Computed values

At the PBEsol level, LaSF in P-6m2 shows a unit cell volume of 57.58 Å³ and a number of formula units Z of 1. According to r²SCAN, CdZn2Te3 in P3m1, trigonal has a unit cell volume (6 atoms) of 182.7 Å³.